Calculated properties

Compound; Space group; Functional; Assured HSE06 hole DOS effective mass [m_e]
SnTe; R3m; hybrid DFT (HSE06); 0.17